First-principles data

| Compound | Space group | Case | Functional | Remark | net magnetization [μB per atom] |
|---|---|---|---|---|---|
| WNi5Ir4 | P-1 | - | r²SCAN | - | 0.27 |
| AgVNO5 | Cmmm, #65 | - | r2SCAN+U+rVV10 | - | 0.00 |
| Mn3Pt12Sb | P4/mmm, #123 | - | r²SCAN | - | 0.00 |
| RuNi5 | Pmmn, #59 | (0 0 1) surface plane, 10.0 Å thick layer | HSE06 | - | 1.09 |
| K2TiF6 | P-3m1, #164 | - | r2SCAN+U+rVV10 | - | 0.00 |
| Tb7As3Se6 | P-31m, #162 | - | r2SCAN+rVV10 | 4f moments left out | 0.00 |
| rutile MnF2 | P42/mnm | - | r²SCAN | - | 0.00 |
| Sr2FeO3Br | P4/nmm, #129 | - | r2SCAN+U+rVV10 | - | 0.00 |
| gray antimony (Sb) | - | - | r2SCAN+rVV10 | - | 0.00 |
| Bi4In2Se9 | P-3c1 | - | HSE06+D3 | - | 0.00 |
| Mo2(PO4)3 | P-1, #2 | - | r2SCAN+U | - | 0.00 |
| Mn2AsTe | P-6m2 | - | r²SCAN | - | 0.00 |
| CsRbMgCrH6 | P3m1, #156 | FM spin arrangement | TASK | - | 0.20 |
| Ti2FeNiIr2In2 | P-4m2, #115 | - | r²SCAN | - | 0.00 |
| Cs4EuSn3Se9 | R3, #146 | - | r2SCAN+rVV10 | - | 0.41 |
| Sb2CrO2S3 | I4/mmm, #139 | AFM stacking of FM (101) layers | r²SCAN | - | 0.00 |